Simulation summary

Task: estimate the GGA-PBEsol result for orthorhombic Al<sub>3</sub>AuRu<sub>2</sub> in Cmmm.
Answer: unit-cell volume (12 atoms) 165.5 Å³

Task: estimate the GGA-PBE result for tetragonal HfS<sub>4</sub>Zr in I-4m2.
Answer: unit-cell volume 291.1 Å³ and number of formula units Z 2

Q: What does PET-MAD-S 1.6 (machine-learned potential) give for stishovite (O<sub>2</sub>Si)?
A: The unit cell volume (Z = 2) is 46.75 Å³.

Q: What does PBE+D3(BJ) give for rhombohedral InTe in R3m?
A: The unit-cell volume (hexagonal axes, Z = 6) is 422.1 Å³.

Task: estimate the r²SCAN result for CsCl-type MgRh in Pm-3m.
Answer: unit cell volume (2 atoms) 29.52 Å³

Task: estimate the r²SCAN result for La2ScAu2 in P4/mbm.
Answer: volume of the unit cell (10 atoms) 269.9 Å³

Q: What does SevenNet-0 (machine-learned potential) give for Cs2PF6 in Fm-3m?
A: The cell volume V (36 atoms) is 1227 Å³ and the volume per atom is 34.09 Å³.

Task: estimate the GGA-PBEsol result for tetragonal Al<sub>2</sub>LaPtRh in P4/nmm.
Answer: unit-cell volume 187.4 Å³, number of atoms in the cell 10 and volume per atom 18.74 Å³